{"formula": "Ba2InTaO6", "sg": "Fm-3m", "case": "Co on Ta's site", "xc": "r²SCAN with HSE06 band edges", "(3+/1+) transition level above the valence band [eV]": 0.66, "(3+/1+) transition level below the conduction band [eV]": 5.22, "(1+/0) donor level above the valence band [eV]": 0.97, "(1+/0) donor level below the conduction band [eV]": 4.91, "(0/1−) acceptor level above the valence band [eV]": 1.60, "(0/1−) acceptor level below the conduction band [eV]": 4.28}
{"formula": "tetragonal Rb2Cd2InCl7", "sg": "I4/mmm, no. 139", "xc": "r²SCAN+rVV10", "m_n* parallel to the (001) plane [mₑ]": 0.36, "c-axis electron effective mass [mₑ]": 1.9}
{"formula": "Cs2Pr2NpSe6", "sg": "C2/m", "xc": "HSE06", "remark": "4f levels left out", "calculated E_g [eV]": 2.44}
{"formula": "calcite calcium carbonate", "case": "ε_biax = +1.5% in the (10-10) plane", "xc": "GW (G₀W₀@HSE06)", "calculated minimum direct band gap [eV]": 8.939}
{"formula": "Zr2NiZn", "sg": "P4/mmm", "xc": "r²SCAN", "main component V_zz of the EFG tensor at Zr [×10²¹ V/m²]": -0.10, "zirconium electric field gradient (EFG) asymmetry parameter": 0.00, "size of the Zr NMR quadrupolar coupling C_Q [MHz]": 0.432, "highest nuclear quadrupole resonance frequency of zirconium [MHz]": 0.130, "main component V_zz of the EFG tensor at Ni [×10²¹ V/m²]": -1.13, "nickel electric field gradient (EFG) asymmetry parameter": 0.00}
{"formula": "trigonal ThTe2 (thorium ditelluride)", "sg": "P-3m1, no. 164", "xc": "r²SCAN+D4", "modulus of elasticity in shear [GPa]": 11, "elastic modulus [GPa]": 27}
{"formula": "orthorhombic CaZn3Ga2", "sg": "Immm, no. 71", "xc": "r²SCAN", "reflectivity at 450 nm [%]": 68, "reflectivity at 550 nm [%]": 66, "reflectivity at 633 nm [%]": 64, "reflectivity at 650 nm [%]": 64}
{"formula": "tetragonal NiPtTeO6", "sg": "P4_2nm, no. 102", "xc": "r²SCAN+U", "main component V_zz of the EFG tensor at Ni [×10²¹ V/m²]": -0.89, "nickel electric field gradient (EFG) asymmetry parameter": 0.20, "size of the Ni NMR quadrupolar coupling C_Q [MHz]": 3.50, "highest nuclear quadrupole resonance frequency of nickel [MHz]": 1.76, "main component V_zz of the EFG tensor at Te [×10²¹ V/m²]": -2.62, "tellurium electric field gradient (EFG) asymmetry parameter": 0.84}